CaNi2B2N [No. 139] was studied in r²SCAN, where its magnetic moment equals 0.00 μB per formula unit.